First-principles data

rhombohedral Mg2Al17 in R-3m | r²SCAN | mean on site force constant (Mg) 27 N/m | mean on site force constant (Al) 88 N/m
FeTi2SbO8 in C2/m | r²SCAN+U (remark: without LO-TO splitting) | top optical phonon 797 cm-1